Simulation summary

Within PBEsol, Ca4BiSb3O14 (C2/m) is found to have a volume of 13.1 Å³ per atom.